Calculated properties

- Ga₃TlGe₄Te₄ in Cm: PET-OMat-S+D3(BJ) (machine-learned potential) conventional cell volume 686.6 Å³, number of atoms in the cell 24
- PdRuAs in F4̄3m: r2SCAN+rVV10 conventional cell volume (12 atoms) 188.7 Å³, volume per atom 15.73 Å³
- Co₁₆Zn₇MgS₃₂ in P4̄3m: DFT (r2SCAN) conventional cell volume 885.9 Å³, number of formula units Z 1, volume per atom 15.82 Å³
- Sc3ZnC in Pm-3m: DFT (r2SCAN) conventional cell volume (5 atoms) 90.70 Å³, volume per atom 18.14 Å³
- Mn₃P₂ in Cmcm: r2SCAN+rVV10 conventional cell volume (20 atoms) 276.2 Å³
- Cd3Al3Sb3SO2 in Cm: DFT (PBEsol) conventional cell volume 564.1 Å³, number of formula units Z 2, volume per atom 23.50 Å³
- WMoSSe₃ in P3m1: PBE+D3(BJ) conventional cell volume 115.0 Å³, number of formula units Z 1, volume per atom 19.17 Å³
- Hf3ZrS8 in Pm: rVV10 conventional cell volume 276.8 Å³, number of formula units Z 1, volume per atom 23.07 Å³
- ZnBe2N2 in P-3m1: hybrid DFT (HSE06) conventional cell volume 38.15 Å³, number of atoms in the cell 5
- CdPb₃Te₄ in Pm3̄m: r2SCAN+rVV10 conventional cell volume 260.4 Å³, number of formula units Z 1
- Fe4Co8Ga3Ge in R-3m: DFT (r2SCAN) conventional cell volume (hexagonal axes, Z = 3) 548.6 Å³
- MnFe2O4 in R-3: DFT (r2SCAN) conventional cell volume (hexagonal axes, 126 atoms) 1746 Å³
- PtZrGeSi in Pmn2₁: DFT (PBEsol) conventional cell volume 132.6 Å³, number of atoms in the cell 8, volume per atom 16.57 Å³
- Y₄AsP₂Se in P2/m: DFT (r2SCAN) conventional cell volume (Z = 1) 188.5 Å³
- AuPS₂ in Pm: r2SCAN+D3(BJ) conventional cell volume 87.14 Å³, number of atoms in the cell 4, volume per atom 21.79 Å³
- CuLaRbO₃ in C2/m: r2SCAN+U conventional cell volume 392.4 Å³, number of formula units Z 4
- ThBiTe in Cmcm: r2SCAN+rVV10 conventional cell volume (12 atoms) 397.1 Å³
- K3CeF6 in Fm-3m: r2SCAN+U conventional cell volume 864.8 Å³, number of atoms in the cell 40
- Au₅FBr₄ in I4/mmm: DFT (PBE) conventional cell volume (Z = 2) 492.9 Å³
- CrScO₃ in R3c: r2SCAN+U conventional cell volume (hexagonal axes) 316.8 Å³, number of formula units Z 6
- FeBNP in P6̄m2: DFT-LDA (remark: not the ground state) conventional cell volume (4 atoms) 43.04 Å³
- BeO₂ in Pa3̄: hybrid DFT (HSE06) conventional cell volume 77.49 Å³, number of formula units Z 4, volume per atom 6.458 Å³
- Nb₃I₇ in P1̄: r2SCAN+D4 conventional cell volume (Z = 2) 690.0 Å³
- CuMg₂PAs in P3m1: DFT (PBE) conventional cell volume 93.29 Å³, number of formula units Z 1